First-principles data

- Zr<sub>3</sub>HfO<sub>8</sub> (P1, No. 1), N replacing O, at (0.34, 0.36, 0.4), Wyckoff 1a: r²SCAN with HSE06 band edges (remark: further charges may be stable) acceptor level (0/1−) above E<sub>v</sub> 2.17 eV, acceptor level (0/1−) below E<sub>c</sub> 3.37 eV
- monoclinic HfO2 (P21/c), Mg on Hf's site next to Sr on Hf's site: r2SCAN (remark: the host may rearrange around Mg_Hf–Sr_Hf(-2); Mg_Hf–Sr_Hf(-4) may not be converged) transition level (2−/4−) above E<sub>v</sub> 1.47 eV